Formula, Symmetry, Functional, S_vib(50 K) [J/(mol K)], S_vib(100 K) [J/(mol K)], S_vib(200 K) [J/(mol K)], S_vib(298 K) [J/(mol K)], S_vib(600 K) [J/(mol K)], S_vib(1000 K) [J/(mol K)]
Cs3Mo2O6F3, P6_3/mmc, r2SCAN, 73, 168, 314, 420, 634, 804
Cs6CaS4, P6_3mc, r2SCAN+rVV10, 124, 256, 424, 528, 717, 856
BiN2F5, Immm, r2SCAN+rVV10, 49.6, 113.6, 205.6, 269.6, 393.6, 489.6
monazite-type PrPO4, -, r2SCAN, 6.6, 27.0, 69.6, 105.6, 187.2, 256.8